Simulation summary

| Formula | Symmetry | Functional | Remark | K/G | Longitudinal wave velocity [km/s] | Transverse wave speed cT [km/s] | Average acoustic velocity [km/s] | Debye temperature [K] | Minimum lattice thermal conductivity κ_min [W/m-K] |
|---|---|---|---|---|---|---|---|---|---|
| hexagonal ScRuAs | P6̄2m | DFT-r2SCAN | metallic, and in good metals electrons carry most of the heat | 1.88 | 6.16 | 3.44 | 3.83 | 451 | 1.1 |
| monoclinic ordered Mg₀.₅Cd₀.₅S | C2/m | DFT-r2SCAN | - | 3.18 | 4.95 | 2.33 | 2.62 | 276 | 0.67 |
| tetragonal ZrNiIn₅ | P4/mmm | DFT-r2SCAN | metallic, and in good metals electrons carry most of the heat | 3.30 | 3.84 | 1.78 | 2.01 | 216 | 0.54 |
| rhombohedral BaPdPt₂In₄ | R3̄m | DFT-r2SCAN | metallic, and in good metals electrons carry most of the heat | 2.36 | 3.30 | 1.72 | 1.92 | 200 | 0.46 |
| orthorhombic NbMnFe | Imma | DFT-r2SCAN | metallic, and in good metals electrons carry most of the heat | 1.55 | 5.79 | 3.41 | 3.78 | 469 | 1.2 |
| orthorhombic MgTi₃N | Cmcm | DFT-r2SCAN | metallic, and in good metals electrons carry most of the heat | 1.86 | 6.70 | 3.75 | 4.18 | 504 | 1.3 |
| orthorhombic CaAuInGa | Cmc2₁ | DFT-r2SCAN | metallic, and in good metals electrons carry most of the heat | 1.77 | 3.84 | 2.18 | 2.42 | 259 | 0.59 |
| rhombohedral NbRuTe | R3̄m | r²SCAN+rVV10 | metallic, and in good metals electrons carry most of the heat | 2.02 | 3.49 | 1.91 | 2.13 | 223 | 0.50 |
| cubic Zn₃MnSe₄ | P4̄3m | DFT-r2SCAN | - | 2.47 | 4.34 | 2.22 | 2.49 | 259 | 0.60 |
| orthorhombic TcAl₆ | Cmcm | DFT-r2SCAN | metallic, and in good metals electrons carry most of the heat | 1.59 | 7.45 | 4.36 | 4.83 | 572 | 1.4 |
| Ti2VSbN | Cmcm | DFT-r2SCAN | metallic, and in good metals electrons carry most of the heat | 1.94 | 6.12 | 3.38 | 3.76 | 459 | 1.2 |
| tetragonal MgMnRh₂ | P4/mmm | DFT-r2SCAN | metallic, and in good metals electrons carry most of the heat | 1.93 | 5.55 | 3.07 | 3.42 | 421 | 1.1 |